Computed values

- fcc copper (111) on orthorhombic phosphorus (010): r²SCAN+rVV10 (remark: this method failed a lab check: work of separation) work of separation 1.39 J/m²
- Ba2MgAu6Si [R-3m]: DFT-r2SCAN states at Fermi level with spin-orbit coupling 0.38 per eV per atom
- monoclinic Ba3Ga2Se6 [No. 15]: DFT-HSE06 calculated least direct gap 2.93 eV, calculated band gap with spin-orbit coupling 2.88 eV
- NbRu4Ge3 [Pmmm]: PBEsol+SOC (remark: doubtful: it includes the strain energy of another functional's geometry) formation energy -0.26 eV per atom
- cubic YbPb3 [No. 221]: DFT-r2SCAN permittivity at 633 nm (ε1) -30, permittivity at 633 nm (ε2) 19
- monoclinic HfTi2Ni4As4 [No. 6], positive charge carriers (holes): r²SCAN + SOC (remark: The undoped crystal's own electrons and holes change the coefficient by 10 μV/K or more up to 10²⁰ per cm³ at 300 K, up to 10²¹ at 600 K and up to 10²¹ at 900 K, and the second set's often at heavier doping and lower temperature too. Those values, of which some even have their sign reversed, hang on the overlap, and on giving electrons and holes the same relaxation time. r2SCAN can close a real gap. HSE06 gives these bands no gap) Seebeck coefficient at 900 K (doping 1e+18 per cm³) -1 μV/K, Seebeck coefficient at 900 K (doping 1e+19 per cm³) -1 μV/K, Seebeck coefficient at 900 K (doping 1e+20 per cm³) 1 μV/K, Seebeck coefficient at 900 K (doping 1e+21 per cm³) 18 μV/K
- triclinic Ni2Mn3Cr(PO4)6 [No. 1]: r²SCAN+U electron effective mass 1.40 electron masses
- monoclinic InSb2S4I [No. 12]: r²SCAN+rVV10 hole density of states mass 2.2 m_e, effective density of valence states at 300 K 8.3e+19 per cm³, distance to the next valence band 0.14 eV